MACE-MPA-0 (machine-learned potential) gives K2MgSnS4 (space group #121) a compression modulus of 26 GPa.

r²SCAN+U gives ZnMnO3 (space group #148) an avg. on-site spring constant k of Zn of 143 N/m, an avg. on-site spring constant k of Mn of 464 N/m and an avg. on-site spring constant k of O of 232 N/m.

r²SCAN with HSE06 band edges gives an O self-interstitial in double perovskite NaCa2IO6 (equilibrated with the crystal's decomposition phases) a defect formation energy at the valence band maximum (q = 0) of 2.59 eV, a defect formation energy at the valence band maximum (q = -1) of 6.46 eV and a defect formation energy at the valence band maximum (q = -2) of 10.49 eV.

MACE-MPA-0+D3(BJ) (machine-learned potential) gives HfPt3S6Se2 (space group #156) a compression modulus of 46 GPa.

r²SCAN+U predicts that BaLaBiCuO5 (space group #99) has a number of 2p electrons per oxygen atom in filled states of 5.0 and a centre of gravity of the occupied O 2p states with respect to the top of the valence band of -2.73 eV.

HSE gives Mg on Hf's site in amorphous HfAl2O5 (remark: this method failed its lab check; a learned potential made the glass) a SD of the (0/-1) level above E_V over sites of 0.32 eV, a SD of the (-1/-2) level above E_V over sites of 0.25 eV and a SD of the (0/-2) level above E_V over sites of 0.24 eV.

r²SCAN+U gives CaCrO2I (space group #12) an effective electron mass in the b direction of 0.68 m_0 and an effective electron mass at 5° to the [101] direction of 13 m_0.

r²SCAN+U gives NaTi2Cl6 (space group #12) an energy above hull (E_hull) of 0.0 meV per atom and a theoretical density of 2.55 g/cm^3.

r²SCAN+U predicts that Rb3UCl7 (space group #8) has a d_NN(U–Cl) of 2.66 angstrom and a d_NN(Rb–Cl) of 3.18 angstrom.

r²SCAN gives Ca3MgZn8 (space group #160) a zz component of the Mg electric-field-gradient tensor in its principal axis system of -0.12 ×10²¹ V/m², an asymmetry parameter η of the Mg EFG tensor of 0.00, a Mg NQCC (absolute value) of 0.573 MHz and a highest zero-field quadrupole resonance frequency of the Mg nuclei of 0.172 MHz.

r²SCAN+rVV10 predicts that C8H20Br4N2Pb (space group P21/c) has a cell volume per atom of 11 A^3/atom.

r²SCAN+rVV10 gives InSb (110) deposited on Ag2O3 (110) an ideal work of separation of 3.98 J/m^2, a shortest interatomic distance across the interface of 1.89 angstrom and an interfacial dipole energy of -1.87 eV.

r²SCAN predicts that a (001)-oriented Ba3RuO6 surface (space group #14) (remark: perhaps lowered by a distortion) has a γ_surf of 0.6 J/m^2.

r²SCAN+rVV10 with HSE06 band edges gives the Cu2SiSe3 (010)/RbF (100) heterojunction a valence band offset ΔE_v (positive if lower in RbF) of 1.82 eV and a conduction band offset ΔE_c (positive if lower in RbF) of -4.50 eV.

r²SCAN predicts that BiTiRuO6 (space group #149) (remark: without scattering by spins) has a κ_lat along the a axis at 300 K from the phonon Boltzmann equation in r2SCAN of 3.05 W/mK, a r2SCAN lattice thermal conductivity κ_L in the b direction at 300 K from the phonon Boltzmann equation of 3.05 W/mK, a lattice thermal conductivity along [001] at 300 K obtained by solving the BTE with r2SCAN force constants of 2.30 W/mK, a κ_L (avg., isotopically pure, 300 K, r2SCAN-BTE) of 2.80 W/mK and a lattice thermal conductivity along the most conductive direction at 300 K (BTE, r2SCAN) of 3.05 W/mK.

r²SCAN gives Ca2MgIr2 (space group Immm) a ρλ product along the least favorable axis of 32.9 ×10⁻¹⁶ Ω m² and a spin polarization P of the electric current of 4 %.

GGA-PBEsol gives CoPdB2 (space group Amm2) an electronic density of states near the Fermi level (within about 0.2 eV) of 0.503 states/eV per atom, an avg. Fermi velocity v_F of 3.531 10⁵ m/s, a modulus of rigidity (Hill average) of 96.04 GPa, a Young's modulus (Voigt–Reuss–Hill average) of 257.9 GPa, a polycrystalline Poisson's ratio ν (Hill average) of 0.343 and a longitudinal wave velocity of the polycrystalline aggregate of 6.781 km/s.

r²SCAN with the coupling to phonons gives SrAlSn (space group #194) an electronic specific heat coefficient γ calculated with r2SCAN of 1.37 mJ/(mol K²).

HSE06+SOC gives the junction between CdTe and CdxMg1−xTe (x = 0.125), coherently strained to (001)-oriented CdTe a conduction band offset ΔE_c (positive if lower in CdTe) of 0.810 eV, a valence band offset ΔE_v (positive if lower in Cd0.125Mg0.875Te) of 0.563 eV, a computed band gap E_g of CdTe of 1.266 eV and a computed band gap E_g of Cd0.125Mg0.875Te of 2.640 eV.

r²SCAN+U gives MgFeCrO4 (space group P4122) an effective density of states at the valence band edge at 300 K of 1.1e+20 per cm³, a separation of the two highest valence bands in the VBM spin channel of 0.00 eV and a magnitude of the VBM offset between spin channels of 0.55 eV.

r²SCAN gives CuScSnTe2Se (space group #63) an energy above hull (E_hull) of 103 meV per atom, an E_coh per atom of 3.80 eV/atom, a theoretical density of 6.26 g/cm^3 and a SOC-corrected formation energy of -0.747 eV/atom.

r²SCAN+rVV10 gives Ni (111) deposited on AlN (11−20) (wurtzite structure) an equilibrium interface separation d_eq of 1.95 angstrom.

PBE0 predicts that Ca on Zr's site next to Nb on Zr's site in monoclinic ZrO2 (space group P21/c) (remark: the host may rearrange around Ca_Zr–Nb_Zr(+1)) has a (+/−) charge transition level above the VBM of 1.46 eV.

r²SCAN+SOC gives CsBeH3 (space group C2/m) a valence-band spin splitting of 0.00 meV, a k-linear spin-splitting coefficient of the valence band of 0.00 eV Å, a conduction-band spin splitting Δ_c of 0.00 meV and a conduction-band spin-splitting coefficient α of 0.00 eV Å.